WCo (space group P6₃/mmc) | SevenNet-0 (machine-learned potential) | volume of the unit cell (12 atoms) 159.5 Å³
Ca2MgAu (space group Cmmm) | MS0 | cell volume 219.0 Å³ | number of formula units Z 2 | volume per atom 27.37 Å³
SnGe11Si2 (space group R3m) | MACE-MPA-0 (machine-learned potential) | unit cell volume (hexagonal axes, Z = 3) 993.9 Å³
MnV₄O₅ (space group C2/m) | DFT (r2SCAN) | volume of the unit cell (20 atoms) 198.2 Å³
TaWMo₂Se₈ (space group Pmm2) | GFN1-xTB (tight binding) | unit cell volume (Z = 1) 228.9 Å³
BeGa2P2S (space group P-6m2) | DFT (r2SCAN) | volume of the unit cell (6 atoms) 114.4 Å³ | volume per atom 19.06 Å³
Cd₂Zn₈Te₃S₃Se₄ (space group Pm) | Stillinger-Weber (force field) | unit-cell volume 490.5 Å³ | number of formula units Z 1
V5O12 (space group C2) | r2SCAN+U | cell volume V 386.2 Å³ | number of atoms in the cell 34 | volume per atom 11.36 Å³
Sn5PbAs6 (space group Cm) | BEEF-vdW | volume of the conventional unit cell (24 atoms) 731.7 Å³ | volume per atom 30.49 Å³
PbSi₃C₃Sn (space group P3m1) | rVV10 | unit cell volume 125.1 Å³ | number of formula units Z 1 | volume per atom 15.63 Å³
Ta₃RuB₇ (space group Cmcm) | DFT (r2SCAN) | cell volume V (44 atoms) 413.2 Å³
Sr₂GaSbO₆ (space group P4/mbm) | DFT-PBEsol | volume of the conventional unit cell 245.6 Å³ | number of formula units Z 2